According to r2SCAN, YZr2Al in Cmcm has a DOS(EF) of 1.07 per eV per atom.

At the r2SCAN level, Zn6Ga12Sn in R-3m shows a DOS(EF) of 0.35 per eV per atom.

At the r2SCAN level, Ca2NiZn2 in Ibam shows a DOS(EF) of 0.40 per eV per atom.

At the r2SCAN level, YCu2Ga3 in C2/m shows a DOS(EF) of 0.26 per eV per atom.